First-principles data

crystal	space group	method	shear modulus of elasticity [GPa]	Young's modulus [GPa]	Poisson's ratio	mass density [g/cm3]	bulk modulus B [GPa]	A$_U$
LaMgPd$_2$Zn	I-4m2	r2SCAN	19.2	53.7	0.39	7.24	84.2	0.09